First-principles data

GGA-PBEsol run on half-Heusler CuMgSb, +1.5% biaxial strain in the (001) plane finished: density of states within about 0.2 eV of the Fermi energy = 0.150 states/eV per atom, E_strain = 3.193 meV atom⁻¹, mean in-plane stress σ∥ (positive = tensile) = 1.755 GPa